NaSnSb (space group P63mc)
functional: DFT (LDA)
volume of the conventional unit cell (Z = 2): 179.6 Å³
volume per atom: 29.93 Å³

orthorhombic Sr4CoN3 (space group Cmmm)
functional: DFT (r2SCAN)
conventional cell volume: 692.8 Å³
number of atoms in the cell: 32
volume per atom: 21.65 Å³

hexagonal CsSrSb (space group P63/mmc)
functional: SCAN+rVV10
unit cell volume: 232.6 Å³
number of formula units Z: 2

orthorhombic zinc silicate (Zn2SiO4) (space group Cmc21)
functional: LC-ωPBE
unit cell volume (28 atoms): 247.0 Å³
volume per atom: 8.823 Å³

Ba3PbTi2Nb2O12 (space group I4mm)
functional: DFT-PBEsol
cell volume: 518.3 Å³
number of formula units Z: 2

orthorhombic ordered Ta0.5Nb0.5P (space group Imm2)
functional: PET-MAD-S 1.6 (machine-learned potential)
volume of the unit cell: 126.8 Å³
number of atoms in the cell: 8

monoclinic HfZr5CN5 (space group Cm)
functional: DFT (r2SCAN)
unit-cell volume: 291.4 Å³
number of atoms in the cell: 24
volume per atom: 12.14 Å³

tetragonal Sr3Sn2O7 (space group I4/mmm)
functional: SevenNet-l3i5 (machine-learned potential)
cell volume (Z = 2): 354.0 Å³